Calculated properties

trigonal GaGeP in P3m1 was studied in r2SCAN meta-GGA (remark: doubtful), where its conduction-band effective mass equals 0.17 m0. Within r2SCAN+U, orthorhombic F4MgMn in Cmmm is found to have a conduction-band effective mass of 0.53 m0. Sc2TiO5 in Pnma was studied in r2SCAN meta-GGA, where its conduction-band effective mass equals 2.60 m0. Sr4Ga(CN2)N3 in P21/c was studied in r2SCAN meta-GGA, where its conduction-band effective mass equals 0.67 m0. Ba2In2O5 in Ima2 (-1% uniaxial strain along [010]) was studied in r2SCAN+D3(BJ), where its conduction-band effective mass equals 0.28 m0. Na3O12Sc2V3 garnet was studied in r2SCAN meta-GGA, where its conduction-band effective mass equals 2.50 m0. monoclinic CCuNO in Cm (+3.6% uniaxial strain along [010], other dimensions held) was studied in TASK (remark: doubtful), where its conduction-band effective mass equals 2.23 m0. cubic K2O6TeTi in Fm-3m was studied in DFT-LDA, where its conduction-band effective mass equals 0.45 m0.